DFT results

## TbCd3 (No. 194)
PBEsol, quasi-harmonic to first order, at constant pressure, with the electrons' part, if any results
isobaric heat capacity C_p at 300 K (PBEsol): 102.8 J/(mol K)